BiSbTe₃ (No. 160), Sn substituting for Bi, at the chemical potential limit most favorable to the defect by r2SCAN+rVV10 with HSE06 band edges => formation energy in the 0 charge state with the Fermi level at the valence band maximum 0.25 eV, formation energy in the -1 charge state with the Fermi level at the valence band maximum 0.26 eV
Ag₃RbS₂ (No. 12), Dy substituting for Ag, Wyckoff position 4i (0.4, 0, 0.35), at the chemical potential limit that most favours the defect by r2SCAN with HSE06 band edges (remark: further charges may be stable) => formation energy in the +2 charge state with the Fermi level at the valence band maximum 0.45 eV, formation energy in the +1 charge state with the Fermi level at the valence band maximum 1.51 eV, formation energy in the 0 charge state with the Fermi level at the valence band maximum 2.63 eV